Computed values

cubic LiNbPbRu (F-43m)
functional: r²SCANh
unit cell volume (16 atoms): 258.4 Å³
volume per atom: 16.15 Å³

trigonal S₅SeSn₃ (P31m)
functional: DFT (LDA)
unit cell volume: 198.0 Å³
number of atoms in the cell: 9
volume per atom: 22.00 Å³